Computed values

[r2SCAN with HSE06 band edges] Li4 O5 Se1 (C2/c), H interstitial, in the growth limit that most favours this defect: formation energy in the +1 charge state with the Fermi level at the valence band maximum = -1.13 eV, formation energy in the 0 charge state with the Fermi level at the valence band maximum = 2.03 eV, formation energy in the -1 charge state with the Fermi level at the valence band maximum = 5.66 eV
[r2SCAN with HSE06 band edges] Ga1 In3 P4 (P-43m), native P interstitial, in the growth limit that most favours this defect: formation energy in the +3 charge state with the Fermi level at the valence band maximum = 1.99 eV, formation energy in the +2 charge state with the Fermi level at the valence band maximum = 2.25 eV, formation energy in the +1 charge state with the Fermi level at the valence band maximum = 1.79 eV, formation energy in the 0 charge state with the Fermi level at the valence band maximum = 2.81 eV, formation energy in the -1 charge state with the Fermi level at the valence band maximum = 4.16 eV
[r2SCAN+rVV10 with HSE06 band edges] C22H14 (P21), Si on C's site, site 2a at 0.45 0.62 0.85, in equilibrium with the phases into which the crystal would decompose: formation energy in the 0 charge state with the Fermi level at the valence band maximum = 2.48 eV, formation energy in the -1 charge state with the Fermi level at the valence band maximum = 5.37 eV
[r2SCAN+rVV10 with HSE06 band edges] C19H9F6O3P (R-3c), O vacancy, Δμ from equilibrium with the host's decomposition products: formation energy in the 0 charge state with the Fermi level at the valence band maximum = 0.72 eV, formation energy in the -1 charge state with the Fermi level at the valence band maximum = 3.42 eV
[r2SCAN with HSE06 band edges] scheelite-type CaSeO4, H interstitial, Δμ from equilibrium with the host's decomposition products: formation energy in the +1 charge state with the Fermi level at the valence band maximum = -1.45 eV, formation energy in the 0 charge state with the Fermi level at the valence band maximum = 1.79 eV, formation energy in the -1 charge state with the Fermi level at the valence band maximum = 5.19 eV
[r2SCAN with HSE06 band edges] 1:2 ordered perovskite Ba3MgNb2O9, Ba vacancy, 2d (1/3, 2/3, z) with z = 0.33, growth limit where the defect's ΔH_f is lowest: formation energy in the +2 charge state with the Fermi level at the valence band maximum = 2.70 eV, formation energy in the +1 charge state with the Fermi level at the valence band maximum = 3.06 eV, formation energy in the -1 charge state with the Fermi level at the valence band maximum = 4.31 eV, formation energy in the -2 charge state with the Fermi level at the valence band maximum = 5.06 eV
[r2SCAN with HSE06 band edges] O2 S1 Sc2 (P6_3/mmc), O-site Cl, in the growth limit that most favours this defect (remark: further charges may be stable): formation energy in the +1 charge state with the Fermi level at the valence band maximum = 0.43 eV
[r2SCAN with HSE06 band edges] BaPd2S4 (P21/m), As on S's site, site 2e at 0.03 0.25 0.79, in the growth that favours it most: formation energy in the -1 charge state with the Fermi level at the valence band maximum = 1.99 eV
[r2SCAN with HSE06 band edges] LaV2O6(IO3) (Pbcm), interstitial V, in equilibrium with the phases into which the crystal would decompose (remark: further charges may be stable): formation energy in the +1 charge state with the Fermi level at the valence band maximum = 3.36 eV
[r2SCAN with HSE06 band edges] ZnGa4As4S (R3m), Si on Ga's site, site 3a at 0 0 0.6, in the growth that favours it most: formation energy in the +1 charge state with the Fermi level at the valence band maximum = -0.57 eV, formation energy in the 0 charge state with the Fermi level at the valence band maximum = 0.85 eV
[r2SCAN with HSE06 band edges] kesterite Cu2ZnGeS4 (I-4), Cu-on-Zn antisite, in the growth limit that most favours this defect (remark: further charges may be stable): formation energy in the -1 charge state with the Fermi level at the valence band maximum = 0.89 eV
[r2SCAN+rVV10 with HSE06 band edges] CdZnTe2 (Cm), Zn vacancy, site 2a at 0.49 0 0.49, in the growth that favours it most: formation energy in the +3 charge state with the Fermi level at the valence band maximum = 2.08 eV, formation energy in the +2 charge state with the Fermi level at the valence band maximum = 1.68 eV, formation energy in the +1 charge state with the Fermi level at the valence band maximum = 2.49 eV, formation energy in the 0 charge state with the Fermi level at the valence band maximum = 1.69 eV, formation energy in the -1 charge state with the Fermi level at the valence band maximum = 1.77 eV, formation energy in the -2 charge state with the Fermi level at the valence band maximum = 2.39 eV
[r2SCAN with HSE06 band edges] Ag1 As1 O6 Te1 (P-31c), native As interstitial, Δμ from equilibrium with the host's decomposition products (remark: further charges may be stable): formation energy in the +3 charge state with the Fermi level at the valence band maximum = 1.69 eV, formation energy in the +1 charge state with the Fermi level at the valence band maximum = 3.03 eV
[r2SCAN+rVV10 with HSE06 band edges] Ac1 Bi3 S6 (P2_1/m), Bi-site Pb, crystallographic site 2e at (0.06, 0.25, 0.16), synthesis conditions most favoring the defect: formation energy in the -1 charge state with the Fermi level at the valence band maximum = 1.33 eV
[r2SCAN+rVV10 with HSE06 band edges] Hg2Cd3SeS4 (I-4m2), Se vacancy, in the growth that favours it most (remark: further charges may be stable): formation energy in the +2 charge state with the Fermi level at the valence band maximum = -0.31 eV, formation energy in the 0 charge state with the Fermi level at the valence band maximum = 0.80 eV
[r2SCAN with HSE06 band edges] FeSi-type RuSi (P213), As on Si's site, in the growth that favours it most (remark: further charges may be stable): formation energy in the +1 charge state with the Fermi level at the valence band maximum = 0.33 eV
[r2SCAN with HSE06 band edges] B2 O6 Ti1 Zn1 (P2_1/c), B-site Be, in the growth limit that most favours this defect: formation energy in the +1 charge state with the Fermi level at the valence band maximum = 1.69 eV, formation energy in the 0 charge state with the Fermi level at the valence band maximum = 2.36 eV, formation energy in the -1 charge state with the Fermi level at the valence band maximum = 3.40 eV
[r2SCAN with HSE06 band edges] La3MgAlS7 (P63), S vacancy, site 6c at 0.1 0.58 0.27, in the growth that favours it most: formation energy in the +2 charge state with the Fermi level at the valence band maximum = -2.87 eV, formation energy in the +1 charge state with the Fermi level at the valence band maximum = -0.46 eV, formation energy in the 0 charge state with the Fermi level at the valence band maximum = 1.57 eV, formation energy in the -1 charge state with the Fermi level at the valence band maximum = 4.87 eV
[r2SCAN with HSE06 band edges] CaZn(CO3)2 (R-3), Zn vacancy, in the growth that favours it most (remark: further charges may be stable): formation energy in the +2 charge state with the Fermi level at the valence band maximum = 4.08 eV, formation energy in the -1 charge state with the Fermi level at the valence band maximum = 4.56 eV, formation energy in the -2 charge state with the Fermi level at the valence band maximum = 6.69 eV
[r2SCAN+rVV10 with HSE06 band edges] Rb2Pt3S4 (Fmmm), Ba on Rb's site, in the growth that favours it most (remark: further charges may be stable): formation energy in the +1 charge state with the Fermi level at the valence band maximum = 0.01 eV
[r2SCAN+rVV10 with HSE06 band edges] C12H12CdCl2N2O2 (P-1), C vacancy, 2i site at (0.41, 0.83, 0.52), in equilibrium with the host's decomposition products: formation energy in the +1 charge state with the Fermi level at the valence band maximum = 0.62 eV, formation energy in the 0 charge state with the Fermi level at the valence band maximum = 0.90 eV, formation energy in the -1 charge state with the Fermi level at the valence band maximum = 4.73 eV, formation energy in the -2 charge state with the Fermi level at the valence band maximum = 8.86 eV
[r2SCAN with HSE06 band edges] O4 Rb2 Tb1 Y1 (P-3m1), Tb-site Zr, in the growth limit that most favours this defect (remark: further charges may be stable): formation energy in the +1 charge state with the Fermi level at the valence band maximum = -3.30 eV, formation energy in the 0 charge state with the Fermi level at the valence band maximum = 1.19 eV
[r2SCAN with HSE06 band edges] Ba1 C4 Mg3 O12 (R32), Mg-on-Ba antisite, in the growth limit that most favours this defect (remark: further charges may be stable; Its formation energy is below zero at every Fermi level, so either the crystal takes up this defect in bulk, or a competing phase that would limit it isn't listed): formation energy in the 0 charge state with the Fermi level at the valence band maximum = -0.49 eV
[r2SCAN with HSE06 band edges] SrSnV2O8 (C2/c), F on O's site, site 8f at 0.04 0.28 0.09, in the growth that favours it most: formation energy in the +1 charge state with the Fermi level at the valence band maximum = -2.12 eV, formation energy in the 0 charge state with the Fermi level at the valence band maximum = 1.24 eV
[r2SCAN with HSE06 band edges] antiperovskite Ca3SnO (Pm-3m), Er on Ca's site, in the growth that favours it most: formation energy in the +1 charge state with the Fermi level at the valence band maximum = -0.08 eV, formation energy in the 0 charge state with the Fermi level at the valence band maximum = 0.28 eV
[r2SCAN+rVV10 with HSE06 band edges] Ba3 In2 P4 (C2/c), Ba vacancy, crystallographic site 4e at (0, 0.1, 0.25), synthesis conditions most favoring the defect: formation energy in the +4 charge state with the Fermi level at the valence band maximum = 1.26 eV, formation energy in the +3 charge state with the Fermi level at the valence band maximum = 1.67 eV, formation energy in the +2 charge state with the Fermi level at the valence band maximum = 1.59 eV, formation energy in the +1 charge state with the Fermi level at the valence band maximum = 1.98 eV, formation energy in the 0 charge state with the Fermi level at the valence band maximum = 2.14 eV, formation energy in the -2 charge state with the Fermi level at the valence band maximum = 2.93 eV
[r2SCAN with HSE06 band edges] Al2 Ga1 N3 (Cc), Al-site Si, Wyckoff 4a (0.5, 0.08, 0.5), at the chemical potential limit that most favors the defect: formation energy in the +1 charge state with the Fermi level at the valence band maximum = -2.75 eV, formation energy in the 0 charge state with the Fermi level at the valence band maximum = 1.74 eV
[r2SCAN with HSE06 band edges] orthorhombic Cs2SO4, Cs-site Ca, Wyckoff position 4c at (0.33, 0.25, 0.91), growth conditions giving the defect its lowest formation energy (remark: further charges may be stable): formation energy in the +1 charge state with the Fermi level at the valence band maximum = -2.37 eV, formation energy in the 0 charge state with the Fermi level at the valence band maximum = 2.85 eV, formation energy in the -1 charge state with the Fermi level at the valence band maximum = 10.76 eV
[r2SCAN+rVV10 with HSE06 band edges] Ag2 In2 S1 Se3 (C2), Se-site F, Wyckoff 2a (0, 0.76, 0), at the chemical potential limit that most favors the defect: formation energy in the +1 charge state with the Fermi level at the valence band maximum = 0.49 eV, formation energy in the 0 charge state with the Fermi level at the valence band maximum = 1.65 eV, formation energy in the -1 charge state with the Fermi level at the valence band maximum = 2.87 eV
[r2SCAN with HSE06 band edges] Al1 Cu1 Hg2 S4 (I-4), Al-site Si, in the growth limit that most favours this defect: formation energy in the +1 charge state with the Fermi level at the valence band maximum = -0.72 eV, formation energy in the 0 charge state with the Fermi level at the valence band maximum = 0.61 eV
[r2SCAN with HSE06 band edges] zinc blende GeSi, Si-site Mg, in the growth limit that most favours this defect: formation energy in the 0 charge state with the Fermi level at the valence band maximum = 2.61 eV, formation energy in the -1 charge state with the Fermi level at the valence band maximum = 2.85 eV, formation energy in the -2 charge state with the Fermi level at the valence band maximum = 3.42 eV
[r2SCAN with HSE06 band edges] zinc blende GaN (F-43m), Ga-site Si, in the growth limit that most favours this defect (remark: further charges may be stable): formation energy in the +1 charge state with the Fermi level at the valence band maximum = -2.04 eV, formation energy in the 0 charge state with the Fermi level at the valence band maximum = 0.93 eV